First-principles data

uranium tin chloride USnCl<sub>6</sub> (P-31c, trigonal) by r2SCAN+U => E<sub>form</sub> -1.7 eV atom⁻¹
cesium terbium telluride CsTbTe<sub>2</sub> (P6<sub>3</sub>/mmc, hexagonal) by r2SCAN+rVV10 => atomic volume 39 A^3/atom
crystalline MoWC<sub>2</sub>/a-ZrO<sub>2</sub> stack, interfacial oxygen 7 nm⁻² by r²SCAN (remark: a learned potential made the glass; this method failed its lab check) => eWF 4.340 eV
ZrTi<sub>3</sub>Nb<sub>3</sub> intermetallic (P2<sub>1</sub>/m, monoclinic) by r²SCAN => N(E<sub>F</sub>) 1.28 per eV per atom
LaSc<sub>2</sub> intermetallic (R-3m, rhombohedral) by r²SCAN => La 5d projected DOS at the Fermi level (states/eV per La atom) 0.92, La 4f projected DOS at the Fermi level (states/eV per La atom) 0.15, Sc 3d projected DOS at the Fermi level (states/eV per Sc atom) 1.20
Ag<sub>3</sub>Al intermetallic (P-6m2, hexagonal), (11-20)-oriented surface, slab thickness = 8.7 Å by GGA-PBEsol => surface formation energy 1.2 J m⁻²
lanthanum copper germanide La<sub>2</sub>Cu<sub>3</sub>Ge (Pmm2, orthorhombic) by SOGGA11 => density of states within about 0.2 eV of the Fermi energy 0.593 states/eV per atom
SrZn(SeO<sub>3</sub>)<sub>2</sub> (P2<sub>1</sub>/c, monoclinic) by r²SCAN => n-type DOS effective mass 12 m_0, N<sub>C</sub> (300 K) 1.1e+21 per cm³, energy separation to the next conduction band 0.00 eV, hole effective mass m<sub>p</sub>* 7.7 m_0, m*<sub>DOS</sub>,h 11 m_0, effective density of states in the valence band at 300 K 8.9e+20 per cm³
Nb<sub>12</sub>NiIn<sub>3</sub> intermetallic (Pmmm, orthorhombic) by r²SCAN => electron occupation of the 4d subshell per niobium atom 4.3, normalized first moment of the occupied Nb 4d projected density of states about E<sub>F</sub> -1.89 eV, electron occupation of the 3d subshell per nickel atom 8.7, normalized first moment of the occupied Ni 3d projected density of states about E<sub>F</sub> -2.25 eV, electron occupation of the 5s subshell per indium atom 1.0, normalized first moment of the occupied In 5s projected density of states about E<sub>F</sub> -6.58 eV
SiAsS (P-1, triclinic), two-dimensional (2D) nanosheet, 4 monolayers by revTPSS (remark: doubtful: the cell may not be fully relaxed) => surface EA 3.9 eV
BaAl<sub>2</sub>Se<sub>2</sub>S<sub>2</sub> (Cccm, orthorhombic), temp. 300 K by r2SCAN+rVV10 => lattice heat conductivity 2.7 W/m·K, κ<sub>lat</sub> without phonon-isotope scattering 2.8 W/m·K, polycrystalline lattice thermal conductivity (100 nm grain size) 1.9 W/m·K, thermal diffusivity of the lattice 2.0 mm²/s, volumetric heat capacity at constant volume 1.37 MJ/(m³ K), heat-capacity-weighted mean anharmonic linewidth relative to frequency (%) 1.7
SrMg<sub>2</sub>Cu<sub>2</sub> intermetallic (I4/mmm, tetragonal) by r²SCAN => Sr 4d projected DOS at the Fermi level (states/eV per Sr atom) 0.78, Cu 3d projected DOS at the Fermi level (states/eV per Cu atom) 0.066
zirconium cobalt germanide ZrCo<sub>4</sub>Ge<sub>6</sub> (I-42m, tetragonal), (001)-oriented surface, slab thickness = 12.8 Å by r²SCAN => density of states within about 0.2 eV of the Fermi energy 0.421 states/eV per atom
Ag<sub>2</sub>Ga<sub>2</sub>Te<sub>3</sub>Se (001) (C2, monoclinic) by r²SCAN => surface formation energy 0.3 J m⁻²
terbium platinum antimonide TbPtSb (F-43m, cubic) by r2SCAN shifted to the HSE06 gap (remark: 4f levels left out) => n<sub>∞</sub> 3.99, high-frequency dielectric constant 16.0, index of refraction n for 589 nm light 4.88, threshold energy for direct absorption of 1 per micrometer 0.87 eV, theoretical energy difference ΔE (absorption onset minus band gap) 0.06 eV, threshold energy for direct absorption of 10 per micrometer 1.61 eV
ScMgPd intermetallic (Cmcm, orthorhombic) by r²SCAN => interband ε<sub>2</sub> at 3 eV 8.0, interband ε<sub>2</sub> at 5 eV 6.8
scandium palladium germanide Sc<sub>6</sub>Pd<sub>5</sub>Ge (Immm, orthorhombic), (011)-oriented surface, terminated by a half-occupied layer of Ge over Sc by r²SCAN => electron work function 3.5 eV
BeB<sub>2</sub>ON<sub>2</sub> (Cmc2<sub>1</sub>, orthorhombic), temperature: 300, grain: 20 by HSE => HSE06 lattice thermal conductivity κ<sub>lat</sub> in the c direction at 300 K from the phonon Boltzmann equation 204.90 W/m·K
I23 Bi12GeO20(110) on P-4m2 AlInP2(112) [zincblende (110)] by r2SCAN+rVV10 => W<sub>sep</sub> 0.94 J m⁻², shortest interatomic distance across the interface 1.74 angstrom, interface dipole -0.69 eV
NiCu intermetallic (Pmmn, orthorhombic) by r²SCAN => largest spin magnetic moment in an atom-centered sphere 0.59 Bohr magnetons
monazite-type LaAsO<sub>4</sub> (011) (P2<sub>1</sub>/c, monoclinic), terminated by O over O and LaAs, from the bulk band edges by HSE => E<sub>vac</sub> − E<sub>VBM</sub> 8.5 eV
Mn<sub>2</sub>Pd<sub>2</sub>PtAu<sub>2</sub> intermetallic (C2/m, monoclinic) by r²SCAN => electron occupation of the 3d subshell per manganese atom 5.4, normalized first moment of the occupied Mn 3d projected density of states about E<sub>F</sub> -3.42 eV, electron occupation of the 4d subshell per palladium atom 9.4, normalized first moment of the occupied Pd 4d projected density of states about E<sub>F</sub> -2.84 eV, electron occupation of the 5d subshell per platinum atom 9.2, normalized first moment of the occupied Pt 5d projected density of states about E<sub>F</sub> -3.18 eV
BaPbGeS4 (P21/m) by r2SCAN+rVV10 => electron occupation of the 5p subshell per barium atom 6.0, band center ε_5p − E<sub>VBM</sub> of occupied Ba states -12.08 eV, electron occupation of the 6s subshell per lead atom 2.0, band center ε_6s − E<sub>VBM</sub> of occupied Pb states -6.44 eV, electron occupation of the 6p subshell per lead atom 1.4, electron occupation of the 4s subshell per germanium atom 1.2
indium bromide InBr<sub>3</sub> (R-3, rhombohedral), In self-interstitial (In<sub>i</sub>) by HSE (remark: further charges may be stable) => trap level E<sub>t</sub> − E<sub>v</sub> (3+/1+) 1.77 eV, trap depth E<sub>c</sub> − E<sub>t</sub> (3+/1+) 2.03 eV, trap level E<sub>t</sub> − E<sub>v</sub> (1+/1-) 3.24 eV, trap depth E<sub>c</sub> − E<sub>t</sub> (1+/1-) 0.56 eV